Calculated properties

According to HSE06+D3, monoclinic InCl2I in #12 has a unit cell volume (16 atoms) of 621.2 Å³.
At the DFT (LDA) level, rhombohedral Nb3Ti4ZrN8 in #160 shows a unit cell volume (hexagonal axes, Z = 3) of 473.1 Å³.
At the r2SCAN+rVV10 level, hcp iridium in #194 shows a unit cell volume (2 atoms) of 28.57 Å³.
At the PET-OMat-S (machine-learned potential) level, tetragonal GaNb2SnSb2 in #115 shows a unit cell volume (Z = 1) of 124.5 Å³.
According to DFT-r2SCAN, Ag5Sn2 in P4/mmm has a unit cell volume of 143.1 Å³ and a number of atoms in the cell of 7.
According to DFT-HSE06, white tin (tin) has a unit cell volume of 109.3 Å³, a number of atoms in the cell of 4 and a volume per atom of 27.31 Å³.
According to DFT-r2SCAN, CaMgTe2O8 in P-3m1 has a unit cell volume (Z = 1) of 183.4 Å³.
According to rev-vdW-DF2, tetragonal Cu5Ta in #123 has a unit cell volume (6 atoms) of 76.09 Å³.
At the DFT-r2SCAN level, HfZr3 in P-6m2 shows a unit cell volume (4 atoms) of 92.72 Å³.
At the PET-OMat-S (machine-learned potential) level, orthorhombic Pb2SrSe3 in #71 shows a unit cell volume (12 atoms) of 366.7 Å³.
According to DFT-r2SCAN, rhombohedral Fe2BiLaO6 in #146 has a unit cell volume (hexagonal axes, 30 atoms) of 372.6 Å³.
According to DFT-r2SCAN, hexagonal PtMg2Si in #194 has a unit cell volume of 134.9 Å³, a number of formula units Z of 2 and a volume per atom of 16.86 Å³.
According to DFT (LDA), tetragonal Ti3B2 in #127 has a unit cell volume of 111.7 Å³ and a number of atoms in the cell of 10.
At the DFT-HSE06 level, tetragonal In4PdNi in #123 shows a unit cell volume of 124.1 Å³ and a number of formula units Z of 1.
At the r2SCAN+rVV10 level, monoclinic AlIn4CsTe8 in #12 shows a unit cell volume of 945.3 Å³ and a number of formula units Z of 2.
At the DFT-r2SCAN level, tetragonal CuCaSr4 in #123 shows a unit cell volume (6 atoms) of 257.9 Å³.
According to r2SCAN+U, NiMnO2 in R-3m has a unit cell volume (hexagonal axes) of 119.6 Å³ and a number of formula units Z of 3.
According to DFT-r2SCAN, tetragonal FeNi2Si in #123 has a unit cell volume (Z = 1) of 43.32 Å³.
At the DFT-r2SCAN level, rhombohedral W6Ti in #166 shows a unit cell volume (hexagonal axes, 21 atoms) of 332.3 Å³.
At the MACE-MPA-0 (machine-learned potential) level, YAgAs in P63/mmc shows a unit cell volume of 129.4 Å³ and a number of atoms in the cell of 6.
According to rev-vdW-DF2, W2ReMo2S6Se4 in Cm has a unit cell volume of 566.7 Å³ and a number of formula units Z of 2.
At the DFT-r2SCAN level, orthorhombic strontium hydride shows a unit cell volume (12 atoms) of 178.0 Å³.
According to DFT-r2SCAN, tetragonal SnNb8 in #139 has a unit cell volume of 332.3 Å³, a number of atoms in the cell of 18 and a volume per atom of 18.46 Å³.
According to DFT-r2SCAN, TiNbGe2Sb2 in P4mm has a unit cell volume of 113.8 Å³ and a number of formula units Z of 1.